DFT results

compound	space group	functional	result
BaSbF₅	Pbcm, no. 57	r2SCAN+rVV10	unit cell volume (Z = 4) 474.9 Å³
ordered Mg₀.₂₅Zn₀.₇₅S₀.₇₅Se₀.₂₅	P3m1, no. 156	PET-OMAD-S (machine-learned potential)	unit cell volume (8 atoms) 166.4 Å³
Mn₂Nb₅	I4/mmm, no. 139	r²SCAN	unit cell volume 239.2 Å³; number of atoms in the cell 14
Ca₂ZnO₃	P3̄m1, no. 164	HSE	unit cell volume (Z = 1) 73.74 Å³; volume per atom 12.29 Å³
Y₂ScSi₂	P4/mbm, no. 127	r²SCAN	unit cell volume (Z = 2) 223.1 Å³; volume per atom 22.31 Å³
Ag2GeTe3	Cmc21	SevenNet-0 (machine-learned potential)	unit cell volume 775.8 Å³; number of atoms in the cell 24
B1 magnesium monosulfide	-	MACE-MPA-0 (machine-learned potential)	unit cell volume 141.8 Å³; number of formula units Z 4
CsRbSeO4	C2/m	r²SCAN	unit cell volume (28 atoms) 575.4 Å³